Calculated properties

crystal; space group; method; result
CsBiF6; R-3; r2SCAN; unit cell volume (hexagonal axes, 24 atoms) 451.7 Å³
CoCu2Al4; C2/m; r2SCAN; "unit cell volume 185.0 Å³; number of formula units Z 2"
Ba2PtTiSe6; P-3m1; r2SCAN+rVV10; unit cell volume (10 atoms) 259.9 Å³
AgVO2(OH)2; C2/c; r2SCAN+rVV10; unit cell volume (Z = 4) 335.7 Å³
TaPd; P4/nmm; HSE06; unit cell volume (4 atoms) 65.41 Å³
Sr2SH2; I4/mmm; PET-MAD-S 1.6 (machine-learned potential); "unit cell volume 188.4 Å³; number of formula units Z 2"
Mn2Hf3Si4; C2/m; PBEsol; unit cell volume (18 atoms) 270.5 Å³
PdAuSn8; C222; PBE; unit cell volume (20 atoms) 522.8 Å³